Simulation summary

According to r²SCAN+U, triclinic Mn3Fe2V(PO4)6 in P1 has a number of 3d electrons per manganese atom in filled states of 4.8, a normalized first moment of the occupied Mn 3d projected density of states about the VBM of -4.46 eV, a number of 3d electrons per iron atom in filled states of 6.1, a normalized first moment of the occupied Fe 3d projected density of states about the VBM of -3.25 eV, a number of 3d electrons per vanadium atom in filled states of 2.9 and a normalized first moment of the occupied V 3d projected density of states about the VBM of -3.91 eV. At the r²SCAN+rVV10 level, cubic vacancy-ordered double perovskite rubidium hexaiodotellurate shows an average QTAIM charge of Rb of 0.87 e, an average QTAIM charge of Te of 0.91 e and an average QTAIM charge of I of -0.44 e. At the r²SCAN level, orthorhombic Sc3CuC4 in Immm shows an unscreened Drude plasma frequency ħω_p of 3.20 eV, a smallest eigenvalue of the unscreened plasma frequency tensor of 2.33 eV, an energy of the lowest plasmon mode of 15.97 eV, a solar absorptance of an opaque sample of 53 %, a luminous transmittance of a 10 nm thick film of 44 % and a width of the hyperbolic region of 0.00 eV. According to r²SCAN, monoclinic Y3CoGa in C2/m has an Y 4d PDOS at E_F (states/eV/Y atom) of 0.60, a Co 3d PDOS at E_F (states/eV/Co atom) of 0.49, a Ga 4s PDOS at E_F (states/eV/Ga atom) of 0.017 and a Ga 4p PDOS at E_F (states/eV/Ga atom) of 0.21. According to r²SCAN, Mn2Te3 in P63/mcm has a σ_abs/V for a small spherical nanoparticle in water at λ = 400–700 nm of 25 μm²/μm³ and a σ_abs/V for a small spherical nanoparticle in water at λ = 700–1350 nm of 8.0 μm²/μm³. At the r²SCAN level, tetragonal LaHfPt in I4/mmm shows a calculated density of 11.28 g cm⁻³, an E_compound − E_competing phases of 110 meV per atom, a cohesive energy (E_coh) of 6.14 eV per atom and an electronic density of states at the Fermi level N(E_F) of 0.76 per eV per atom. At the r²SCAN level, monoclinic La2Pd2Ag3 in C2/m shows an elastic constant C44 of 33.2 GPa, an elastic constant C55 of 26.7 GPa, an elastic constant C66 of 25.5 GPa, an elastic constant C15 of -2.3 GPa, an elastic constant C25 of 7.9 GPa and an elastic constant C35 of -3.7 GPa. According to r²SCAN with HSE06 band edges, crystalline Pt3W in contact with a-ZrO2, with 2 O/nm² at the interface (remark: a learned potential made the glass; doubtful) has a Schottky barrier to the valence band of 2.838 eV. At the LDA level, tetragonal HfNbC2 in P4/mmm shows a theoretical band gap of 0.00 eV. At the r²SCAN level, monoclinic Pd4Pt5Cu2 in C2/m shows a Drude plasma frequency of 3.65 eV, a Fermi velocity v_F (rms) of 2.51 ×10⁵ m/s, a ρ_0 × λ of 11.0 ×10⁻¹⁶ Ω m², an ω_p,min of 3.35 eV, an ω_p,max of 4.05 eV and a ρ × λ (best axis) of 9.46 ×10⁻¹⁶ Ω m². At the r²SCAN with HSE06 band edges level, sulfur-site nitrogen in monoclinic IrSiS in P21/c (in the growth limit that most favours this defect) shows an E_f(q = 0, E_F = E_VBM) of 4.21 eV and an E_f(q = -1, E_F = E_VBM) of 4.43 eV. At the r²SCAN level, orthorhombic SrMgIn2 in Cmcm shows a spectral reflectance R(λ) at 450 nm of 62 %, a spectral reflectance R(λ) at 550 nm of 59 %, a spectral reflectance R(λ) at 633 nm of 59 % and a spectral reflectance R(λ) at 650 nm of 60 %. According to r²SCAN+U, orthorhombic NaLi2MnO4 in Pmn21 has a Curie temperature T_C of 11 K, a mean-field critical temperature of 15 K, a Curie-Weiss temperature θ_CW of 15 K, a bandwidth of the spin-wave dispersion of 7.1 meV, a D_sw of 14 meV Å² and an exchange stiffness constant A_ex of 0.12 pJ/m. At the r²SCAN+rVV10 level, monoclinic BaNiIn in P21/m shows a magnitude of C_Q(Ni) of 16.4 MHz, a highest nuclear quadrupole resonance frequency of nickel of 8.35 MHz, an EFG V_zz (In) of -11.2 ×10²¹ V/m², an asymmetry parameter η of the In EFG tensor of 0.03, a magnitude of C_Q(In) of 209 MHz and a highest nuclear quadrupole resonance frequency of indium of 34.8 MHz. At the an independent-particle absorption spectrum (r²SCAN, shifted to HSE06's gap) level, orthorhombic TaW2ReS8 in Amm2 shows a theoretical absorption onset relative to the band gap of 0.77 eV, a birefringence value (Δn) at λ = 589 nm of 1.125 and a refractive index n (λ = 589 nm) of 3.64. According to r²SCAN shifted to the HSE06 gap+SOC, trigonal KBiMgBr6 in P312 has an optical absorption edge at 1 μm⁻¹ (direct transitions only) of 3.13 eV, a theoretical absorption onset relative to the band gap of 0.02 eV, an optical absorption edge at 10 μm⁻¹ (direct transitions only) of 3.29 eV, a direct-transition absorption coefficient α(589 nm) of 0.00 per μm and an ideal solar cell efficiency for a 0.5 μm thick absorber with direct absorption only of 3.2 %. According to r²SCAN+SOC, negative charge carriers (e⁻) in monoclinic HfSn2F8 in C2/m has a maximum PF/τ at 300 K of 19 ×10¹⁰ W/(m K² s), a maximum PF/τ at 600 K of 33 ×10¹⁰ W/(m K² s) and a maximum PF/τ at 900 K of 41 ×10¹⁰ W/(m K² s). At the GGA-PBEsol level, monoclinic Ta3VB4 in Cm shows a theoretical band gap of 0.00 eV. At the r²SCAN level, cubic thorium(IV) phosphide in I-43d shows an isotropic average of the static dielectric tensor of 34.5, a mean polar phonon frequency of 36 meV and a ⟨ħω_ph⟩ of 22 meV. According to r²SCAN+rVV10, triclinic C13H13NO in P-1 has an elastic constant C11 of 17.8 GPa, an elastic constant C12 of 12.8 GPa, an elastic constant C13 of 8.6 GPa, an elastic constant C22 of 15.5 GPa, an elastic constant C23 of 6.8 GPa and an elastic constant C33 of 37.0 GPa. At the PBEsol+SOC level, a neutral Co-on-Li antisite in LiCo2O4 in Fd-3m (28-atom cell) shows a DOS within ~0.4 eV of E_F of 0.754 states/eV per atom, a M_tot per cell of 5.916 μB, a highest spin moment of any atom of 2.435 μB and a largest magnitude of the atomic orbital moment μ_L of 0.131 μB. According to r²SCAN, Pt8Al2Ge in C2/m has a Pt 5d PDOS at E_F (states/eV/Pt atom) of 0.38, an Al 3p PDOS at E_F (states/eV/Al atom) of 0.18, a Ge 4s PDOS at E_F (states/eV/Ge atom) of 0.062 and a Ge 4p PDOS at E_F (states/eV/Ge atom) of 0.14. According to SCAN, CoCuIn3 in P3m1 has a DOS within ~0.2 eV of E_F of 0.347 states/eV per atom. According to G₀W₀@HSE06 with spin-orbit coupling, CdSiN2 in Pna21 (start: HSE06) has a theoretical band gap of 3.41 eV. At the r²SCAN level, orthorhombic SrHf44B90 in Cmmm shows a ΔE_f of -1.03 eV per atom. At the r²SCAN+rVV10 level, the monoclinic NbSb2(001)/hexagonal MnBi(10-10) interface shows a W_sep of 1.49 J/m², a shortest nearest-neighbour distance across the interface of 2.74 Å and a V_CPD of -0.65 eV. At the r²SCAN level, a (11-20)-oriented surface of rhombohedral BaOsF6 in R-3 (film thickness 11.2 Å) shows a surface ionization energy of 5.54 eV. According to r²SCAN, orthorhombic ScOsH5 in Cmcm has an energy above the ground-state hull of 0.0 meV per atom, a cohesive energy (E_coh) of 3.78 eV per atom, a calculated density of 7.39 g cm⁻³ and a formation energy with SOC of -0.365 eV per atom. At the r²SCAN level, Ir2ZnIn in P4/mmm shows a Drude plasma frequency of 6.12 eV, a Fermi velocity v_F (rms) of 9.30 ×10⁵ m/s, a ρ_0 × λ of 12.5 ×10⁻¹⁶ Ω m², an ω_p,min of 5.53 eV, an ω_p,max of 6.40 eV and a ρ × λ (best axis) of 11.4 ×10⁻¹⁶ Ω m². At the r²SCAN level, cubic LiCu2Ge in Fm-3m shows a σ_abs/V for a small spherical nanoparticle in water at λ = 400–700 nm of 24 μm²/μm³ and a σ_abs/V for a small spherical nanoparticle in water at λ = 700–1350 nm of 1.9 μm²/μm³. At the r²SCAN level, tetragonal Li4AgGaAl2 in P-4m2 shows an electronic DOS at the Fermi energy of 0.21 per eV per atom. At the r²SCAN level, orthorhombic Ti6CrGa5 in Immm shows a μ_0M_s of 0.10 T and a spin polarization P at the Fermi energy of 4 %.